DFT results

PBE0 gives F on O's site next to a vacancy of O in cubic Y2O3 (Ia-3) (remark: at or just beyond a band edge in HSE06) a (-2/-3) thermodynamic transition level above the valence band edge of 6.17 eV and a (-2/-3) thermodynamic transition level below the conduction band edge of 0.21 eV.